First-principles data

We ran r2SCAN + SOC on monoclinic CdSnSbAs (Cc, monoclinic) (remark: The undoped crystal's own electrons and holes change the coefficient by 10 μV/K or more up to 10¹⁹ per cm³ at 300 K, up to 10¹⁹ at 600 K and up to 10²⁰ at 900 K, and the second set's often at heavier doping and lower temperature too. Those values, of which some even have their sign reversed, hang on the gap, and on giving electrons and holes the same relaxation time. r2SCAN usually makes a gap too narrow. HSE06 gives these bands a gap of 0.09 eV) and found that its undoped conductivity over relaxation time (best conducting, 300 K) is 0.52 ×10¹⁸ per Ω m s, its undoped conductivity over relaxation time (best conducting, 600 K) is 1.5 ×10¹⁸ per Ω m s, its undoped conductivity over relaxation time (best conducting, 900 K) is 2.8 ×10¹⁸ per Ω m s, its undoped conductivity over relaxation time (second, 300 K) is 0.29 ×10¹⁸ per Ω m s, its undoped conductivity over relaxation time (second, 600 K) is 1.0 ×10¹⁸ per Ω m s and its undoped conductivity over relaxation time (second, 900 K) is 2.0 ×10¹⁸ per Ω m s.
When tetragonal Ag2HgGeTe4 (I-4, tetragonal) is calculated with HSE06 + SOC, the undoped conductivity over relaxation time (a, 300 K) is 0.0016 ×10¹⁸ per Ω m s, the undoped conductivity over relaxation time (a, 600 K) is 0.099 ×10¹⁸ per Ω m s, the undoped conductivity over relaxation time (a, 900 K) is 0.46 ×10¹⁸ per Ω m s, the undoped conductivity over relaxation time (c, 300 K) is 0.0017 ×10¹⁸ per Ω m s, the undoped conductivity over relaxation time (c, 600 K) is 0.10 ×10¹⁸ per Ω m s and the undoped conductivity over relaxation time (c, 900 K) is 0.45 ×10¹⁸ per Ω m s.